DFT results

non-crystalline 72.2SiO₂–27.8Na₂O (mol%) was studied in r2SCAN+rVV10 (remark: a learned potential made the glass), where its material density equals 2.42 g cm⁻³.
Within r2SCAN+U ΔSCF, scaled to measurement, tetragonal CsBa₂Sr₂Ca₂H₅S₄ (space group I4/mmm) is found to have an estimated E_abs (Ce³⁺, lowest 4f→5d) of 2.14 eV.
Electrons in Ag2MgSnTe4 (space group I-4) was studied in r2SCAN + spin-orbit coupling (remark: The undoped crystal's own electrons and holes change the coefficient by 10 μV/K or more up to 10¹⁸ per cm³ at 600 K and up to 10¹⁹ at 900 K, and the second set's often at heavier doping and lower temperature too. Those values hang on the gap, and on giving electrons and holes the same relaxation time. r2SCAN usually makes a gap too narrow. HSE06 gives these bands a gap of 0.89 eV), where its thermoelectric power at 600 K and a carrier density of 1e+18 cm⁻³ equals -454 uV/K, its thermoelectric power at 600 K and a carrier density of 1e+19 cm⁻³ equals -286 uV/K, its thermoelectric power at 600 K and a carrier density of 1e+20 cm⁻³ equals -139 uV/K and its thermoelectric power at 600 K and a carrier density of 1e+21 cm⁻³ equals -53 uV/K.
Rb2Pb2BiSb (space group P3m1) was studied in HSE, where its computed band gap equals 0.5 eV.